Q: What does HSE06 with independent particles, at 589 nm give for brownmillerite (tetracalcium aluminoferrite) (wavelength: 589)?
A: The refractive index at 589 nm, if that lies below the direct gap, on HSE06's bands is 1.90 and the birefringence at 589 nm, if that lies below the direct gap, on HSE06's bands is 0.103.